First-principles data

| crystal | symmetry | functional | remark | result |
|---|---|---|---|---|
| α-Sn | - | r²SCAN | - | volume of the conventional unit cell (8 atoms) 283.1 Å³ |
| BeSr2Ba2O5 | No. 2 | r²SCAN | - | volume of the conventional unit cell 358.8 Å³; number of formula units Z 2; volume per atom 17.94 Å³ |
| AlPd4Ac | No. 65 | r²SCAN | - | volume of the conventional unit cell (Z = 2) 225.5 Å³ |
| Pb2TeCl2 | No. 164 | LDA | - | volume of the conventional unit cell 145.5 Å³; number of formula units Z 1 |
| C28H29NO5 | No. 1 | r2SCAN+rVV10 | - | volume of the conventional unit cell 555.7 Å³; number of formula units Z 1 |
| IrAgCsCl6 | No. 149 | r2SCAN+rVV10 | - | volume of the conventional unit cell (Z = 1) 281.3 Å³ |
| In2PSb | No. 160 | LDA | - | volume of the conventional unit cell (hexagonal axes) 700.0 Å³; number of formula units Z 6; volume per atom 29.17 Å³ |
| Al4ScTlCSe6 | No. 216 | r2SCAN+rVV10 | - | volume of the conventional unit cell (Z = 4) 1182 Å³; volume per atom 22.74 Å³ |
| In4Rh2IrBa | No. 166 | GGA-PBEsol | - | volume of the conventional unit cell (hexagonal axes) 528.1 Å³; number of formula units Z 3; volume per atom 22.01 Å³ |
| TiNb7N8 | Pmmm | MACE-MPA-0 (machine-learned potential) | - | volume of the conventional unit cell (16 atoms) 172.9 Å³ |
| ZnSrSi | No. 194 | r2SCAN+rVV10 | - | volume of the conventional unit cell 141.2 Å³; number of atoms in the cell 6 |
| Mn3GaN | Pm-3m | GGA-PBEsol | doubtful: the cells may be in different spin or electronic states, so their differences needn't come from the stated change | volume of the conventional unit cell (Z = 1) 51.58 Å³; volume per atom 10.32 Å³ |